Compound & Symmetry & Functional & Remark & Result \\
\hline
rhombohedral Hf₂PdNiSi₂ & R3m, #160 & r2SCAN & - & volume of the unit cell (hexagonal axes, 18 atoms) 308.3 Å³; volume per atom 17.13 Å³ \\
monoclinic La₅AsTe₅ & C2/m, #12 & r2SCAN+rVV10 & - & volume of the unit cell (Z = 2) 782.8 Å³; volume per atom 35.58 Å³ \\
monoclinic nickel diphosphide & - & r2SCAN+D3 & D3 may have made this false & volume of the unit cell (12 atoms) 172.3 Å³; volume per atom 14.36 Å³ \\
rhombohedral MnAu₁₂Al₆ & R3̄, #148 & r2SCAN & - & volume of the unit cell (hexagonal axes) 1001 Å³; number of formula units Z 3; volume per atom 17.57 Å³ \\
tetragonal Au₅Cd₈O₂ & I4/mmm, #139 & r2SCAN & - & volume of the unit cell (Z = 2) 529.8 Å³; volume per atom 17.66 Å³ \\
monoclinic PdPbS₂Te & C2/m, #12 & rev-vdW-DF2 & - & volume of the unit cell (Z = 4) 561.3 Å³ \\
AuPAs & P213 & SOGGA & - & volume of the unit cell 219.5 Å³; number of formula units Z 4; volume per atom 18.29 Å³ \\
tetragonal CaGa₂ & I4₁/amd, #141 & PET-MAD-S 1.6 (machine-learned potential) & - & volume of the unit cell (12 atoms) 269.8 Å³; volume per atom 22.49 Å³ \\